DFT-r2SCAN predicts that inverse spinel Co2SnO4 in Imma has a net moment per formula unit of 0.00 μB.

DFT-r2SCAN gives CoBe4Ga in F-43m a total magnetic moment of 0.00 μB/formula unit.

r2SCAN+D4 predicts that Rh2HgBi6 in R-3 has a net moment per formula unit of 0.00 μB.

DFT-r2SCAN predicts that SrCaCd2O4 in R-3m has a net magnetic moment of 0.00 μB/formula unit.